Calculated properties

Co4LaCaAs4 (space group P4/mmm, no. 123) by r2SCAN → K_0 96 GPa
GaIn4Mg3Ba2 (space group P-4m2, no. 115) by r2SCAN → K_0 37 GPa
Nb2LuRb3O8 (space group P-3m1, no. 164) by r2SCAN → K_0 45 GPa
Mg3LaCa2 (space group P4/mmm, no. 123) by r2SCAN → K_0 29 GPa
GaInN2 (space group I-42d, no. 122) by r2SCAN → K_0 166 GPa
Sc3LaSe6 (space group P2_1/m, no. 11) by r2SCAN → K_0 67 GPa
Lu2Ir3Si5 (space group Ibam) by r2SCAN → K_0 181 GPa
Al4GaPt3Y2 (space group P-4m2, no. 115) by r2SCAN → K_0 125 GPa
Pd7MgTe2 (space group I4/mmm, no. 139) by r2SCAN → K_0 127 GPa
In3As2Sb (space group Pmn2_1, no. 31) by PET-MAD-S 1.6 (machine-learned potential) → K_0 50 GPa
Li3P11 (space group R3, no. 146) by r2SCAN+rVV10 → K_0 17 GPa
Th5GeSe4 (space group I4/m) by r2SCAN → K_0 102 GPa